First-principles data

* α-Na2MgPb: DFT-r2SCAN wavelength (dip in reflectance) 420 nm, reflectance (dip in reflectance) 45 %
* Ag3InP2O8 (C2/m), -1.5% biaxial strain in the (001) plane: DFT-HSE06 calculated smallest direct gap 3.378 eV, hole mass (harmonic mean over directions) 2.683 m_e, energy relative to the unstrained cell 1.803 meV/atom, mean in-plane stress, positive in tension -1.622 GPa
* Mg14NiZn (P-6m2): DFT-r2SCAN electrons outside the atoms per formula unit 1.99
* Mg2Cu6B (No. 225): rSCAN volume 12.5 Å³ per atom